Calculated properties

formula  symmetry  system  functional  remark  result
Au3TaTe4  P-43m  -  DFT (LDA)  -  wavenumber of the lowest-lying optical phonon at the Brillouin zone centre (negative if imaginary) 38.09 1/cm
BaCe2FeS5  I4/mcm  -  DFT-r2SCAN  -  conduction-band effective mass 4.80 m_0
Bi2Sb2Se3Te3  C2/m  neutral Te-on-Bi antisite, 30-atom cell, from the pure elements  r²SCAN+rVV10  doubtful: it includes the strain energy of another functional's geometry  defect formation enthalpy ΔHf 1.68 eV
orthorhombic Ni3Cs2S4  Fmmm  -  DFT-r2SCAN  -  modulus of rigidity (G) 9.2 GPa; Young's modulus of elasticity 24.5 GPa; lateral contraction ratio ν 0.34; theoretical density 4.28 g/cm³; bulk modulus of elasticity 18.9 GPa; universal elastic anisotropy index 17
Ta3FeNi  Cmmm  1 + 1 superlattice  PET-OMat-S (machine-learned potential)  -  Hill-averaged shear modulus GH 50.13 GPa; modulus of elasticity (Hill average) 137.8 GPa; Poisson's ratio (Voigt–Reuss–Hill average) 0.374; longitudinal sound velocity vl (polycrystalline) 4.192 km/s; vt (polycrystal) 1.879 km/s; Debye characteristic temperature from elastic data 253.8 K
monoclinic ditellurium pentoxide  P2_1  n-type conduction  r²SCAN + spin-orbit coupling  -  Seebeck coefficient at 900 K and a carrier concentration of 1e+18 cm⁻³ -680 uV/K; Seebeck coefficient at 900 K and a carrier concentration of 1e+19 cm⁻³ -482 uV/K; Seebeck coefficient at 900 K and a carrier concentration of 1e+20 cm⁻³ -286 uV/K; Seebeck coefficient at 900 K and a carrier concentration of 1e+21 cm⁻³ -104 uV/K
monoclinic Zn11RuLa  C2/m  -  DFT-r2SCAN  -  width of the hyperbolic region 0.00 eV; average interband ε₂ between 800 and 2500 nm 51
NaSrBiO3  P21/m  -  r²SCAN shifted to the HSE06 gap  -  photon energy at which the direct absorption coefficient reaches 1 μm⁻¹ 3.47 eV; theoretical absorption threshold measured from the band-gap energy 0.17 eV; photon energy at which the direct absorption coefficient reaches 10 μm⁻¹ 4.10 eV; absorption coefficient at 589 nm from direct transitions 0.00 per μm; limiting efficiency of a 0.5-micrometre-thick solar cell based on the direct absorption spectrum 1.3 %
hexagonal Sn3Ti5Hf  P6_3/mcm  -  DFT-r2SCAN  -  density of states at the Fermi energy 0.10 per eV per atom
zircon-type calcium chromate  -  oxygen vacancy (VO), defect formation energy minimized over growth conditions  r²SCAN with HSE06 band edges  further charges may be stable  defect formation energy at the valence band maximum (q = 0) 2.51 eV
tetragonal Mo2W2GeSi7  P4mm  -  DFT-PBEsol  -  bulk modulus B0 220 GPa
trigonal AgHfB  P-3m1  -  DFT-r2SCAN  -  NN B–B separation 1.81 Å; Hf–B nearest-neighbor distance 2.47 Å; NN Ag–Ag separation 2.90 Å
orthorhombic AgTeF5  Pnma  -  r²SCAN + spin-orbit coupling  -  r2SCAN band gap with spin-orbit coupling 3.68 eV
rhombohedral La8Si3Te4S  R-3m  -  r²SCAN+rVV10  -  lanthanum 5d density of states at the Fermi energy per eV per lanthanum atom 0.49; lanthanum 4f density of states at the Fermi energy per eV per lanthanum atom 0.060; silicon 3p density of states at the Fermi energy per eV per silicon atom 0.12; tellurium 5s density of states at the Fermi energy per eV per tellurium atom 0.002; tellurium 5p density of states at the Fermi energy per eV per tellurium atom 0.064; sulfur 3p density of states at the Fermi energy per eV per sulfur atom 0.028
tetragonal MnW4Nb5  P4/mmm  -  r²SCAN + spin-orbit coupling  -  orbital magnetic moment of manganese with spins along c 0.015 μ_B
orthorhombic calcium thioaluminate  Cccm  -  DFT-r2SCAN  -  bulk modulus B0 44 GPa
Y2GaAl  Fm-3m  -  MACE-MPA-0 (machine-learned potential)  -  bulk modulus B0 65 GPa
ScInSe2  P-3m1  on the lattice of ScInTe2  PET-MAD-S 1.6 (machine-learned potential)  -  Hill-averaged shear modulus GH 15.93 GPa; modulus of elasticity (Hill average) 38.30 GPa; single-crystal elastic constant C11 51.37 GPa; single-crystal elastic constant C12 9.30 GPa; single-crystal elastic constant C13 6.56 GPa; single-crystal elastic constant C33 46.08 GPa
tetragonal YCaSbO  P4/nmm  -  DFT-r2SCAN  -  bulk modulus B0 73 GPa
LaCoTeO6  P312  La migration by the vacancy mechanism, charge: 3, path: the easiest  HSE06 on a learned potential's paths  -  migration barrier 2.55 eV
monoclinic In3Au2Sr  C2/m  -  DFT-r2SCAN  -  DOS at the Fermi level (SOC included) 0.39 per eV per atom
monoclinic SnCr2F8  P2/c  -  DFT-r2SCAN  -  weighted surface energy γ̄ (Wulff shape) 0.53 J/m2; percentage of total facet area from the dominant form in the equilibrium morphology 46 %; particle flatness (Wulff model) 1.38; elongation of the Wulff polyhedron 1.08; sphericity (Wulff construction) 0.84; ΔEf (5 nm particle) -2.839 eV atom⁻¹
hexagonal ordered Zr0.5Ti0.5B2  P6/mmm  (11-20) face, slab thickness = 7.7 Å  DFT-HSE06  -  theoretical Eg 0.00 eV
orthorhombic Cr2AgF7  Pnma  -  DFT-r2SCAN  -  bulk modulus B0 50 GPa
monoclinic NH4ScAs2O7  P2_1/c  substitutional magnesium impurity at the scandium site (MgSc)  DD-RSH-CAM  further charges may be stable; The perfect crystal gains by a distortion that a defect or a carrier set off in another calculation, so it is probably unstable at 0 K, and these numbers are for the undistorted form  acceptor ionization energy (0/-) 3.00 eV; (0/-) thermodynamic transition level below the conduction band edge 5.52 eV
CsBeBr3  Cmc21  -  DFT-PBEsol  -  conduction-band effective mass 0.34 m_0
rhombohedral Sm4Ge3S12  R3c  -  DFT-r2SCAN  4f levels left out  theoretical smallest direct gap 2.42 eV
Y4ZnGa3  Pmm2  -  DFT-r2SCAN  metallic, and in good metals electrons carry most of the heat  B/G ratio 1.68; compressional wave velocity 4.76 km/s; vt 2.74 km/s; vm 3.04 km/s; θD 315 K; glass limit of κ_lat 0.69 W m⁻¹ K⁻¹
tetragonal CaSi3  I4/mmm  -  DFT-r2SCAN  -  CIELAB lightness L* 81; redness (a*) 3; b* coordinate in CIELAB colour space 4; CIE 1976 a,b chroma 5
monoclinic RhBa4I4  C2/m  -  r²SCAN+rVV10  -  Rh-site Vzz 10.2 ×10²¹ V/m²; EFG asymmetry parameter η at the Rh site 0.24
tetragonal PdCoSi  P4/nmm  (100) face, slab thickness = 14.0 Å  r²SCAN+rVV10  -  net spin moment 0.14 μB per atom
tetragonal GaCd2AgSe4  I-42m  -  DFT-r2SCAN  signs depend on the cell's orientation  second-order nonlinear coefficient d14 -34.2 pm/V